## VTa2NbO8 (Pmmm)
GGA-PBEsol results
volume of the conventional unit cell (12 atoms): 136.3 Å³

## hexagonal CsYS₂ (P6₃/mmc)
r²SCAN results
unit cell volume (Z = 2): 232.7 Å³

## SrMg14FeO16 (Pmmm)
r2SCAN+U results
volume of the unit cell: 320.0 Å³
number of atoms in the cell: 32

## tetragonal TiNb (I4/mmm)
r²SCAN results
unit cell volume (Z = 8): 280.8 Å³